hexagonal SmCuSn intermetallic (P63mc) was studied in MACE-MPA-0 (machine-learned potential), where its unit cell volume (6 atoms) equals 137.2 Å³.
orthorhombic HfZrTi2Ge8 (hafnium zirconium titanium germanide) (Pmm2) was studied in PET-OMat-S (machine-learned potential), where its unit cell volume equals 208.6 Å³ and its number of formula units Z equals 1.
Within r²SCAN, YIrO4 (P2/c) is found to have a unit cell volume of 149.4 Å³ and a number of atoms in the cell of 12.
monoclinic AgAuCu2F12 (silver gold copper fluoride) (C2) was studied in PBEsol, where its unit cell volume (32 atoms) equals 395.0 Å³.
Within PBE0, rhombohedral In3GaO6 (indium gallium oxide) (R3) is found to have a unit cell volume (hexagonal axes) of 355.0 Å³ and a number of formula units Z of 3.
monoclinic CsSH (P21/m) was studied in r2SCAN+rVV10, where its unit cell volume equals 178.0 Å³ and its number of atoms in the cell equals 6.
orthorhombic SiH3Br (Cmc21) was studied in rev-vdW-DF2, where its unit cell volume (20 atoms) equals 345.2 Å³.
Within r²SCAN, tetragonal BaFe2ZrO6 (barium iron zirconium oxide) (P4/mmm) is found to have a unit cell volume (10 atoms) of 113.8 Å³.
Within HSE06, orthorhombic Ag2GeSTe2 (Cmc21) is found to have a unit cell volume (24 atoms) of 674.5 Å³ and a volume per atom of 28.11 Å³.
Within MACE-MPA-0 (machine-learned potential), two-layer pseudowollastonite (CaSiO3) is found to have a unit cell volume of 825.3 Å³ and a number of formula units Z of 12.
cubic BaSnO3 (Pm-3m) was studied in PBE, where its unit cell volume equals 72.81 Å³ and its number of atoms in the cell equals 5.
rhombohedral LuBiO3 (lutetium bismuth oxide) (R3c) was studied in PBEsol, where its unit cell volume (hexagonal axes) equals 445.6 Å³ and its number of formula units Z equals 6.
tetragonal Zn5Sn7 intermetallic (I4mm) was studied in vdW-DF, where its unit cell volume equals 627.2 Å³, its number of atoms in the cell equals 24 and its volume per atom equals 26.13 Å³.
cubic ZrC was studied in PBEsol, where its unit cell volume (Z = 4) equals 101.9 Å³.
Within PBE, tetragonal Mg2CdZnO4 (magnesium cadmium zinc oxide) (P4/mmm) is found to have a unit cell volume of 88.43 Å³, a number of formula units Z of 1 and a volume per atom of 11.05 Å³.
orthorhombic Ba2Sb2Te5 (P21212) was studied in r²SCAN, where its unit cell volume (36 atoms) equals 1366 Å³ and its volume per atom equals 37.95 Å³.